Within r2SCAN meta-GGA, Ni2GeSi (Pmc2_1) is found to have a unit cell volume of 100.8 Å³ and a number of atoms in the cell of 8.
Within DFT (PBEsol), In2GaAlSb3P (Cm) is found to have a unit cell volume (16 atoms) of 468.1 Å³.
gold (R-3m) was studied in PET-OMAD-S (machine-learned potential), where its unit cell volume (hexagonal axes, 9 atoms) equals 152.5 Å³ and its volume per atom equals 16.95 Å³.
hexagonal InGaO3 (P63/mmc) was studied in PBE+D3, where its unit cell volume equals 117.7 Å³ and its number of formula units Z equals 2.
Ba24IrO(BO2)(BO3)7P7 (Cm) was studied in r2SCAN meta-GGA, where its cell volume V equals 2888 Å³ and its number of formula units Z equals 2.
Within HSE06 hybrid DFT, KZnSb (F-43m) is found to have a cell volume of 337.8 Å³ and a number of atoms in the cell of 12.
Ti2CoPtNi2Zn2 (C222) was studied in PET-OMat-S (machine-learned potential), where its unit cell volume equals 210.6 Å³, its number of formula units Z equals 2 and its volume per atom equals 13.16 Å³.
Cu2CdSiTeS3 (Cm) was studied in r2SCAN meta-GGA, where its conventional cell volume equals 336.8 Å³ and its number of formula units Z equals 2.
K5Na3Ta3Nb5O24 (P1) was studied in r2SCAN meta-GGA, where its unit-cell volume equals 507.6 Å³ and its number of atoms in the cell equals 40.
Fe9Al2In (P-3m1) was studied in MACE-MPA-0 (machine-learned potential), where its unit cell volume equals 151.6 Å³ and its number of atoms in the cell equals 12.
Within r2SCAN+rVV10, C16H14N4 (P-1) is found to have a cell volume V (Z = 2) of 621.5 Å³ and a volume per atom of 9.140 Å³.
Within r2SCAN meta-GGA, Ba2Au2Ge (Immm) is found to have a unit cell volume of 284.1 Å³ and a number of formula units Z of 2.
Within r2SCAN meta-GGA, PrYO2Te (P4/nmm) is found to have a unit cell volume (10 atoms) of 205.5 Å³.
Within SCAN+rVV10, Cs2PtP2 (Cmcm) is found to have a unit-cell volume (Z = 4) of 626.1 Å³.
rock-salt cesium iodide was studied in r2SCAN meta-GGA, where its volume of the unit cell (Z = 4) equals 472.2 Å³.
Within r2SCAN+rVV10, TaO2(NO3) (P2_1/c) is found to have a unit-cell volume (28 atoms) of 318.4 Å³.
Within DFT (PBEsol), Pd2TeSeS2 (Pc) is found to have a unit cell volume of 253.1 Å³, a number of formula units Z of 2 and a volume per atom of 21.09 Å³.
KSe4S4 (I-4) was studied in DFT (PBEsol) (remark: doubtful: it relaxed to a cell whose proportions differ from the given one's by over 8%), where its cell volume V equals 562.4 Å³, its number of formula units Z equals 2 and its volume per atom equals 31.24 Å³.
Within DFT (PBEsol), Cs2Ba2Sr2W2O11 (P1) is found to have a volume of the conventional unit cell of 321.1 Å³ and a number of atoms in the cell of 19.
Within r2SCAN meta-GGA, niobium iron antimonide half-Heusler is found to have a unit-cell volume of 207.8 Å³, a number of atoms in the cell of 12 and a volume per atom of 17.32 Å³.
Within r2SCAN0, Sr23Hf4RuO32 (Cmmm) is found to have a unit cell volume of 2018 Å³ and a number of formula units Z of 2.
Within SevenNet-l3i5 (machine-learned potential), HfSn2O6 (P-31m) is found to have a volume of the unit cell (9 atoms) of 112.0 Å³ and a volume per atom of 12.44 Å³.
NbNi5 (Cmmm) was studied in MACE-MPA-0 (machine-learned potential), where its cell volume V equals 143.8 Å³ and its number of formula units Z equals 2.
Mg4NiCu2 (R-3m) was studied in DFT (PBEsol), where its conventional cell volume (hexagonal axes) equals 344.4 Å³ and its number of atoms in the cell equals 21.
Zn3BiI3 (Pm) was studied in DFT (PBEsol), where its unit-cell volume equals 241.8 Å³ and its number of formula units Z equals 1.
Mg3Ag4 (I4/mmm) was studied in r2SCAN meta-GGA, where its unit-cell volume (14 atoms) equals 250.3 Å³ and its volume per atom equals 17.88 Å³.
Within DFT (PBE), ullmannite-type BiIrTe is found to have a unit cell volume (12 atoms) of 288.8 Å³.
Within r2SCAN meta-GGA, magnesium oxide is found to have a cell volume of 73.79 Å³ and a number of formula units Z of 4.
HgTe (P42/mnm) was studied in MS-PBEl, where its volume of the unit cell (Z = 4) equals 298.5 Å³.
Within MACE-MPA-0 (machine-learned potential), TiAlBr2Cl4 (P-1) is found to have a cell volume V of 195.0 Å³, a number of atoms in the cell of 8 and a volume per atom of 24.37 Å³.
Within DFT (PBEsol), RbNaBi2F8 (P2/m) is found to have a cell volume of 200.8 Å³, a number of atoms in the cell of 12 and a volume per atom of 16.73 Å³.
SnGeSi2O8 (Cmm2) was studied in LAK, where its unit cell volume equals 223.4 Å³ and its number of formula units Z equals 2.